DFT results

Compound, Space group, Functional, Electron m* at 17° relative to [110] [mₑ], Electron m* at 13° relative to [101] [mₑ], Electron m* at 4° relative to [011] [mₑ]
NaPTeO5, P-1, r2SCAN meta-GGA, 1.1, 1.5, 2.9